Crystal  Space group  Functional  CdSe–SnSe mixing energy (Fm3̄m endmembers as reference) [meV/atom]
SnCdSe₂  P4/mmm, No. 123  RPA@r2SCAN  17.10